compound; space group; system; functional; result
Y3MgAl2; P-3m1; -; r2SCAN; product of resistivity and electron mean free path along the least favourable axis 27.7 ×10⁻¹⁶ Ω m²
cubic TbN (terbium nitride); Fm-3m; hole-type charge carriers; HSE06; "thermopower S with 1e+18 carriers/cm³ at 900 K 216 μV K⁻¹; thermopower S with 1e+19 carriers/cm³ at 900 K 463 μV K⁻¹; thermopower S with 1e+20 carriers/cm³ at 900 K 283 μV K⁻¹; thermopower S with 1e+21 carriers/cm³ at 900 K 142 μV K⁻¹"
hexagonal RaSrMn2O6; P63/mmc; -; r2SCAN+U; formation enthalpy -2.49 eV per atom
orthorhombic Mn3FeN; Cmmm; -; r2SCAN; magnetic moment 0.00 Bohr magnetons per atom